## rhombohedral SnGe$_3$ (R3m, No. 160)
GFN1-xTB (tight binding) results
unit cell volume (hexagonal axes, 12 atoms): 314.3 Å³

## Mn2Ni3Ga (P-3m1)
r²SCAN results
unit cell volume: 144.0 Å³
number of formula units Z: 2

## tetragonal MgLa$_2$YN (P4/mmm, No. 123)
r2SCAN-L results
unit-cell volume: 126.1 Å³
number of formula units Z: 1
volume per atom: 25.22 Å³

## orthorhombic AgAlS$_2$ (silver aluminum sulfide) (Fdd2, No. 43)
r²SCAN results
volume of the conventional unit cell (32 atoms): 677.3 Å³
volume per atom: 21.17 Å³

## tetragonal Ba$_2$CaN$_2$ (I4/mmm, No. 139)
PBE+D4 results
conventional cell volume: 253.9 Å³
number of formula units Z: 2

## monoclinic NbTeS (P2/m, No. 10)
HSE06+D3(BJ) results
volume of the unit cell: 125.9 Å³
number of formula units Z: 2

## tetragonal Y$_2$VO$_4$(AsO$_4$) (I$\bar{4}$m2, No. 119)
r²SCAN results
conventional cell volume: 317.0 Å³
number of formula units Z: 2

## CeGd3S4 (C2/m)
r²SCAN results
unit cell volume: 359.2 Å³
number of atoms in the cell: 16

## orthorhombic Co$_2$NiSi$_6$ (Cmcm, No. 63)
GFN1-xTB (tight binding) results
unit-cell volume (36 atoms): 503.1 Å³

## Na3As-type sodium antimonide
CHGNet 0.3.0 (machine-learned potential) results
volume of the conventional unit cell (8 atoms): 242.9 Å³

## monoclinic RbInS$_2$ (C2/c, No. 15)
revPBE+D3 results
conventional cell volume (Z = 16): 1906 Å³

## tetragonal KSrAs (P4/nmm, No. 129)
LDA results
cell volume: 211.8 Å³
number of formula units Z: 2